{"formula": "monoclinic NaMnInBr₄", "sg": "P2₁/m", "xc": "r2SCAN+U+rVV10", "E_above_hull [meV/atom]": 75, "crystallographic density D_x [g/cm^3]": 3.95}
{"formula": "orthorhombic disilicon dinitride oxide", "case": "Agᵢ migration, +1 charge state", "xc": "CCSD(T) embedded in RPA+", "remark": "this method missed its lab check", "migration energy barrier in the [0 0 1] direction [eV]": 0.75}
{"formula": "tetragonal La₂Cu₃SnGe₄", "sg": "P-4m2", "xc": "r2SCAN meta-GGA", "unscreened Drude ħω_p [eV]": 3.29, "minimum unscreened plasma energy over polarizations [eV]": 1.41, "position of the lowest plasmon resonance [eV]": 14.16, "plasmonic figure of merit −ε′/ε″ at 633 nm": 0.09, "solar absorptance of an opaque sample [%]": 39, "visible light transmittance of a 10 nm film [%]": 20}
{"formula": "tetragonal GaAl₂P₂Sb", "sg": "I-4m2", "xc": "HLE16", "remark": "doubtful", "directional harmonic mean hole mass ⟨1/m_h*⟩⁻¹ [m_0]": 0.290}